DFT results

Formula, Symmetry, Case, Theory, Remark, Result
sphene (calcium titanosilicate), C2/c, phosphorus substitutional on silicon (P_Si), HSE06, further charges may be stable, donor level (0/1+) above E_v 4.11 eV; donor level (0/1+) below E_c 0.58 eV
trigonal CuScS2, P3m1, "nitrogen substitutional on sulfur (N_S), site 1a at 0 0 0.62", r2SCAN with HSE06 band edges, -, acceptor level (1-/0) above E_v 0.03 eV; acceptor level (1-/0) below E_c 1.86 eV
amorphous SnO2, -, "O vacancy, mean over sites", HSE06, this method failed its lab check; a learned potential made the glass; only 2 of 6 sites gave a value, transition level (2-/0) above E_v 3.21 eV; transition level (2-/0) below E_c -0.87 eV
monoclinic HfO2, P21/c, Al on Hf's site next to S on O's site, PBE0, a level of Al_Hf–S_O may be missing, transition level (1-/3+) above E_v 2.78 eV
trigonal potassium germanium fluoride, -, hydrogen interstitial defect (H_i), DD-RSH-CAM, -, transition level (1-/1+) above E_v 9.63 eV; transition level (1-/1+) below E_c 3.84 eV
"amorphous O-Al-Hf (25 at.% Al and 12.5 at.% Hf, balance O)", -, "selenium substitutional on oxygen (Se_O), mean over sites", HSE06, this method failed its lab check; a learned potential made the glass, double donor level (1+/2+) above E_v 2.43 eV; double donor level (1+/2+) below E_c 3.30 eV; donor level (0/1+) above E_v 2.10 eV; donor level (0/1+) below E_c 3.63 eV; transition level (0/2+) above E_v 2.26 eV; transition level (0/2+) below E_c 3.47 eV
monoclinic TiSn9O20, C2/m, titanium interstitial (Ti_i), r2SCAN with HSE06 band edges, further charges may be stable, transition level (3+/4+) above E_v 2.36 eV
trigonal LiInMo3O8, P3m1, vanadium substitutional on lithium, r2SCAN with HSE06 band edges, further charges may be stable, triple donor level (2+/3+) above E_v 0.30 eV; triple donor level (2+/3+) below E_c 2.38 eV; double donor level (1+/2+) above E_v 1.22 eV; double donor level (1+/2+) below E_c 1.46 eV
rhombohedral BiSc(BO3)2, R-3, bismuth vacancy (V_Bi), r2SCAN with HSE06 band edges, -, triple acceptor level (3-/2-) above E_v 1.31 eV; triple acceptor level (3-/2-) below E_c 3.82 eV
orthorhombic Ag2SnTeS2, Imm2, tin-on-silver antisite defect (Sn_Ag), HSE06, further charges may be stable, donor level (0/1+) above E_v 0.92 eV; donor level (0/1+) below E_c 0.01 eV
orthorhombic Ca2PdO4, Pbam, yttrium substitutional on calcium (Y_Ca), HSE06, further charges may be stable, donor level (0/1+) above E_v 1.69 eV; donor level (0/1+) below E_c 0.75 eV
tetragonal La2Cu2O2TeS, P4mm, copper vacancy (V_Cu), HSE06, -, acceptor level (1-/0) above E_v 0.03 eV; acceptor level (1-/0) below E_c 2.27 eV
trigonal ordered AgGa0.5Al0.5O2, P-3m1, silver-on-gallium antisite defect (Ag_Ga), r2SCAN with HSE06 band edges, -, acceptor level (1-/0) above E_v 1.80 eV; acceptor level (1-/0) below E_c 0.63 eV
monoclinic As2SeS2, P21/c, "nitrogen substitutional on sulfur (N_S), site 4e at 0.37 0.63 0.38", r2SCAN+rVV10 with HSE06 band edges, further charges may be stable, transition level (0/2+) above E_v 0.05 eV; transition level (0/2+) below E_c 1.74 eV; acceptor level (1-/0) above E_v 0.59 eV; acceptor level (1-/0) below E_c 1.20 eV
sinoite (disilicon dinitride oxide), -, vacancy-aluminum pair (V_O–Al_Si), PBE0, at or just beyond a band edge in HSE06, double acceptor level (2-/1-) above E_v 7.15 eV; double acceptor level (2-/1-) below E_c 0.21 eV
alpha-divanadium pentoxide, Pmmn, vanadium interstitial, HSE06, further charges may be stable, transition level (4+/5+) above E_v 0.23 eV; transition level (4+/5+) below E_c 3.03 eV; transition level (3+/4+) above E_v 0.94 eV; transition level (3+/4+) below E_c 2.32 eV; triple donor level (2+/3+) above E_v 2.26 eV; triple donor level (2+/3+) below E_c 1.01 eV
2H-stannic sulfide, -, niobium substitutional on tin (Nb_Sn), r2SCAN+rVV10 with HSE06 band edges, -, donor level (0/1+) above E_v 1.23 eV; donor level (0/1+) below E_c 1.09 eV; acceptor level (1-/0) above E_v 2.08 eV; acceptor level (1-/0) below E_c 0.24 eV
Rb2Cu2TiS4, P42/mcm, Nb on Ti's site, HSE06, further charges may be stable, donor level (0/1+) above E_v 1.81 eV; donor level (0/1+) below E_c 0.83 eV
orthorhombic Sb2Se3, Pnma, "Sb vacancy, site 4c at 0.03 0.25 0.17", r2SCAN+rVV10 with HSE06 band edges, further charges may be stable, transition level (3-/1+) above E_v 0.54 eV; transition level (3-/1+) below E_c 0.87 eV
monoclinic GeIrSe, P21, "bromine substitutional on selenium (Br_Se), site 2a at 0.34 0.26 0.94", r2SCAN with HSE06 band edges, -, donor level (0/1+) above E_v 0.76 eV; donor level (0/1+) below E_c 0.59 eV; acceptor level (1-/0) above E_v 0.90 eV; acceptor level (1-/0) below E_c 0.45 eV
triclinic Rb4Th2(P2Se6)3, P-1, "rubidium vacancy (V_Rb), site 2i at 0.3 0.83 0.65", HSE06, further charges may be stable, acceptor level (1-/0) above E_v 0.33 eV; acceptor level (1-/0) below E_c 2.00 eV
orthorhombic trilithium heptaphosphide, P212121, "silicon substitutional on phosphorus (Si_P), site 4a at 0.03 0.94 0.57", r2SCAN with HSE06 band edges, further charges may be stable, acceptor level (1-/0) above E_v 0.62 eV; acceptor level (1-/0) below E_c 1.92 eV
aluminium nitride, -, carbon-beryllium pair (C_N–Be_Al), HSE06, -, acceptor level (1-/0) above E_v 1.76 eV; acceptor level (1-/0) below E_c 3.83 eV; double acceptor level (2-/1-) above E_v 2.90 eV; double acceptor level (2-/1-) below E_c 2.70 eV
BaSbO(BO3), Pnma, Te on Sb's site, DD-RSH-CAM, -, transition level (1-/1+) above E_v 3.74 eV; transition level (1-/1+) below E_c 2.35 eV; transition level (3-/1-) above E_v 3.80 eV; transition level (3-/1-) below E_c 2.29 eV